[r2SCAN meta-GGA] PtSi2 in Pnnm, Au in dilute solid solution: solution enthalpy ΔH_sol of gold = 0.28 eV, enthalpy of solution of Au at saturation = 0.30 eV, relaxation volume of the Au solute = 3.5 Å³